{"formula": "B2 VRu", "sg": "Pm-3m", "xc": "r²SCAN", "occupation n_3d per V atom": 3.8, "normalized first moment of the occupied V 3d projected density of states about EF [eV]": -2.71, "occupation n_4d per Ru atom": 7.3, "normalized first moment of the occupied Ru 4d projected density of states about EF [eV]": -3.58}
{"formula": "Tl2TcF7", "sg": "C2/c", "xc": "r²SCAN", "occupation n_2p per F atom": 5.5, "occupied F 2p band center relative to the valence band maximum [eV]": -3.82}
{"formula": "LiPtCd2", "sg": "Fm-3m", "xc": "r²SCAN", "occupation n_5d per Pt atom": 9.4, "normalized first moment of the occupied Pt 5d projected density of states about EF [eV]": -2.94, "occupation n_4d per Cd atom": 10, "normalized first moment of the occupied Cd 4d projected density of states about EF [eV]": -9.04}
{"formula": "pyrochlore Yb2Ge2O7", "xc": "r²SCAN", "occupation n_5d per Yb atom": 1.1, "occupied Yb 5d band center relative to the valence band maximum [eV]": -3.31, "occupation n_4f per Yb atom": 13.1, "occupied Yb 4f band center relative to the valence band maximum [eV]": -1.33, "occupation n_4s per Ge atom": 0.6, "occupied Ge 4s band center relative to the valence band maximum [eV]": -7.67}
{"formula": "CuC10N3H9Cl2", "sg": "C2", "xc": "r2SCAN+rVV10", "occupation n_3d per Cu atom": 9.3, "occupied Cu 3d band center relative to the valence band maximum [eV]": -2.37, "occupation n_2p per C atom": 2.8, "occupied C 2p band center relative to the valence band maximum [eV]": -5.34, "occupation n_2p per N atom": 3.7, "occupied N 2p band center relative to the valence band maximum [eV]": -5.70}
{"formula": "tetragonal ZrF4", "xc": "r²SCAN", "occupation n_4d per Zr atom": 1.4, "occupied Zr 4d band center relative to the valence band maximum [eV]": -3.52, "occupation n_2p per F atom": 5.5, "occupied F 2p band center relative to the valence band maximum [eV]": -2.12}
{"formula": "NiPTe", "sg": "Pbcn", "xc": "r2SCAN+rVV10", "occupation n_3d per Ni atom": 8.9, "normalized first moment of the occupied Ni 3d projected density of states about EF [eV]": -2.31, "occupation n_3p per P atom": 3.5, "normalized first moment of the occupied P 3p projected density of states about EF [eV]": -4.76, "occupation n_5s per Te atom": 1.8, "normalized first moment of the occupied Te 5s projected density of states about EF [eV]": -12.09}
{"formula": "Sr2Ni3PdAs4", "sg": "P-4m2", "xc": "r²SCAN", "occupation n_4p per As atom": 4.0, "normalized first moment of the occupied As 4p projected density of states about EF [eV]": -3.66}
{"formula": "CsTlMnCl4", "sg": "P21/m", "xc": "r2SCAN+U+rVV10", "occupation n_5p per Cs atom": 6.0, "occupied Cs 5p band center relative to the valence band maximum [eV]": -6.69, "occupation n_6s per Tl atom": 1.9, "occupied Tl 6s band center relative to the valence band maximum [eV]": -3.27, "occupation n_6p per Tl atom": 0.8, "occupation n_3d per Mn atom": 5.2}
{"formula": "LaHfZrN3", "sg": "P21/m", "xc": "r²SCAN", "occupation n_5d per La atom": 1.7, "normalized first moment of the occupied La 5d projected density of states about EF [eV]": -3.34, "occupation n_4f per La atom": 0.2, "normalized first moment of the occupied La 4f projected density of states about EF [eV]": -2.91, "occupation n_5d per Hf atom": 2.2, "normalized first moment of the occupied Hf 5d projected density of states about EF [eV]": -3.91}
{"formula": "Sr2Ni3AgAs4", "sg": "P-4m2", "xc": "r²SCAN", "occupation n_3d per Ni atom": 8.9, "normalized first moment of the occupied Ni 3d projected density of states about EF [eV]": -1.80, "occupation n_4d per Ag atom": 9.8, "normalized first moment of the occupied Ag 4d projected density of states about EF [eV]": -5.30, "occupation n_4s per As atom": 1.7, "normalized first moment of the occupied As 4s projected density of states about EF [eV]": -11.31}
{"formula": "MnAsS", "sg": "Pmn21", "xc": "r²SCAN", "occupation n_3p per S atom": 4.7, "normalized first moment of the occupied S 3p projected density of states about EF [eV]": -4.62}